Simulation summary

We ran r²SCAN on Ta4Rh3Pd9 (P-6m2) and found that its electrons per atom (filled shells, Ta 5d) is 3.7, its band centre from the Fermi level (filled shells, Ta 5d) is -3.75 eV, its electrons per atom (filled shells, Rh 4d) is 8.2, its band centre from the Fermi level (filled shells, Rh 4d) is -3.30 eV, its electrons per atom (filled shells, Pd 4d) is 9.2 and its band centre from the Fermi level (filled shells, Pd 4d) is -3.95 eV.